First-principles data

IrMgLa$_2$Ca (P4/mmm); DFT-r2SCAN; unscreened Drude plasma frequency ħω_p: 3.22 eV; minimum unscreened plasma energy over polarizations: 2.76 eV; position of the lowest plasmon resonance: 11.29 eV; total solar absorptance of an opaque surface: 43 %; visible transmittance T$_{vis}$ at a film thickness of 10 nm: 30 %; energy width ΔE of the hyperbolic window: 0.00 eV
Nd$_3$B$_2$N$_4$ (Immm); DFT-r2SCAN; unscreened Drude plasma frequency ħω_p: 2.88 eV; minimum unscreened plasma energy over polarizations: 2.03 eV; position of the lowest plasmon resonance: 13.05 eV; total solar absorptance of an opaque surface: 70 %; visible transmittance T$_{vis}$ at a film thickness of 10 nm: 66 %; energy width ΔE of the hyperbolic window: 0.53 eV
Al$_2$Cu$_3$PdTi$_2$ (P$\bar{4}$m2); DFT-r2SCAN; unscreened Drude plasma frequency ħω_p: 3.54 eV; minimum unscreened plasma energy over polarizations: 3.47 eV; position of the lowest plasmon resonance: 15.61 eV; total solar absorptance of an opaque surface: 49 %; visible transmittance T$_{vis}$ at a film thickness of 10 nm: 35 %; energy width ΔE of the hyperbolic window: 0.00 eV
GaIn$_4$Rh$_5$ (P4/mmm); DFT-r2SCAN; unscreened Drude plasma frequency ħω_p: 4.83 eV; minimum unscreened plasma energy over polarizations: 4.74 eV; position of the lowest plasmon resonance: 13.41 eV; total solar absorptance of an opaque surface: 45 %; visible transmittance T$_{vis}$ at a film thickness of 10 nm: 31 %; energy width ΔE of the hyperbolic window: 0.00 eV
Ti2Pd2Cu2GaAl (P-4m2); DFT-r2SCAN; unscreened Drude plasma frequency ħω_p: 3.22 eV; position of the lowest plasmon resonance: 14.62 eV; total solar absorptance of an opaque surface: 49 %; visible transmittance T$_{vis}$ at a film thickness of 10 nm: 33 %; energy width ΔE of the hyperbolic window: 0.00 eV; average interband contribution to Im(ε) in the 800–2500 nm range: 32
Ta10Ga6B (P-31m); DFT-r2SCAN; unscreened Drude plasma frequency ħω_p: 2.89 eV; minimum unscreened plasma energy over polarizations: 2.10 eV; position of the lowest plasmon resonance: 20.18 eV; total solar absorptance of an opaque surface: 46 %; visible transmittance T$_{vis}$ at a film thickness of 10 nm: 20 %; energy width ΔE of the hyperbolic window: 0.00 eV
Pt$_3$Hf$_3$Mg$_2$ (P6$_3$/mcm); DFT-r2SCAN; unscreened Drude plasma frequency ħω_p: 3.35 eV; minimum unscreened plasma energy over polarizations: 3.27 eV; position of the lowest plasmon resonance: 14.71 eV; plasmonic FOM (−Re ε/Im ε) at 633 nm: 0.17; total solar absorptance of an opaque surface: 42 %; visible transmittance T$_{vis}$ at a film thickness of 10 nm: 23 %
Ba2Pd6PtSb (C2/m); DFT-r2SCAN; unscreened Drude plasma frequency ħω_p: 2.67 eV; minimum unscreened plasma energy over polarizations: 2.44 eV; plasmonic FOM (−Re ε/Im ε) at 633 nm: 0.01; total solar absorptance of an opaque surface: 46 %; visible transmittance T$_{vis}$ at a film thickness of 10 nm: 26 %; energy width ΔE of the hyperbolic window: 0.00 eV